First-principles data

Within PBE0-1/3, a neutral Se vacancy (V_Se) in CdHg3Se3Te (R3m) (32-atom cell) is found to have a theoretical largest E_g near the Fermi energy of 2.243 eV and a theoretical HOMO-LUMO gap of 2.243 eV.

CoGa4RhSc2 (Amm2) was studied in r2SCAN meta-GGA, where its cell volume per atom equals 16.0 Å3/atom.

Zr6RhGe2 (P-62m) was studied in r2SCAN meta-GGA, where its elastic constant C11 equals 192 GPa, its elastic constant C12 equals 67.2 GPa, its elastic constant C13 equals 114 GPa, its elastic constant C33 equals 145 GPa and its elastic constant C44 equals 68.0 GPa.

Within r2SCAN meta-GGA, Ta on W's site next to interstitial H in 2H-WSe2 (P63/mmc) is found to have an association energy for Ta_W (q = -1) + H_i (q = +1) → (Ta_W–H_i) (q = 0) (positive = bound) of 0.67 eV.

InLa2O6Pd (P2_1/c) was studied in HSE06 hybrid DFT, where its magnitude of the largest Pd magnetic moment within atomic spheres equals 0.57 μB and its magnitude of the largest O magnetic moment within atomic spheres equals 0.12 μB.

Within DFT (PBEsol), BiInSe2(10-10) (R-3m) (6.1 Å film) is found to have a surface electron affinity of 3.98 eV.

AlAuSe2 (P4_2/m) (at 600 K) was studied in r2SCAN+rVV10, where its frequency below which phonons contribute 50% of κ_L in 100 nm grains equals 36 cm-1 and its frequency below which phonons contribute 90% of κ_L in 100 nm grains equals 169 cm-1.

Within r2SCAN meta-GGA, Hf3ZrNi2 (Fmm2) is found to have a G-modulus of 24.3 GPa, an E of 68.8 GPa, a Poisson's ratio of 0.42, a ρ_calc of 11.5 g/cm^3, a bulk modulus (K) of 134 GPa and a Ranganathan–Ostoja-Starzewski anisotropy index of 1.9.

AlNiSi (Pnma) was studied in r2SCAN meta-GGA, where its elastic constant C11 equals 244 GPa, its elastic constant C12 equals 88.2 GPa, its elastic constant C13 equals 112 GPa, its elastic constant C22 equals 249 GPa, its elastic constant C23 equals 113 GPa and its elastic constant C33 equals 231 GPa.

Within r2SCAN+rVV10, Tl(0001) on RuSi(110) (caesium chloride structure) is found to have a work of separation of 1.46 J/m², a W_adh (upper limit 2 × metal surface energy) of 0.94 J/m², a Young–Dupré contact angle of 0 degrees and an interfacial distance of 2.74 Å.

Within HSEsol, BeO2Rb2 (I4/mmm) is found to have a theoretical E_gap of 4.09 eV.

Conduction-band electrons in BaO13S4 (C2/c) was studied in r2SCAN+SOC, where its Seebeck coefficient at room temperature and a carrier concentration of 1e+18 cm⁻³ equals -469 μV/K, its Seebeck coefficient at room temperature and a carrier concentration of 1e+19 cm⁻³ equals -275 μV/K, its Seebeck coefficient at room temperature and a carrier concentration of 1e+20 cm⁻³ equals -108 μV/K and its Seebeck coefficient at room temperature and a carrier concentration of 1e+21 cm⁻³ equals -19 μV/K.

Within DFT (PBEsol), Cu3RbSe2 (P-3m1) is found to have an electron effective mass of 0.43 m₀.

Within r2SCAN meta-GGA, MoTa2Zn (P4/mmm) is found to have an elastic constant C11 of 343 GPa, an elastic constant C12 of 141 GPa, an elastic constant C13 of 141 GPa, an elastic constant C33 of 281 GPa, an elastic constant C44 of 99.5 GPa and an elastic constant C66 of 107 GPa.

Within HSE06 hybrid DFT, HgGa2SeS3 (P1) is found to have a theoretical minimum vertical gap between the valence and conduction bands of 2.38 eV, a theoretical fundamental gap including spin–orbit effects of 2.35 eV and a theoretical minimum direct band gap with spin-orbit coupling of 2.35 eV.

CrNi2Rh (F222) (-2.4% biaxial strain in the (001) plane) was studied in LAK, where its density of electronic states g(E) within roughly 0.4 eV on either side of the Fermi level equals 0.981 states/eV per atom, its spin polarization ratio near the Fermi energy equals -25.71 % and its highest spin moment of any atom equals 2.985 μB.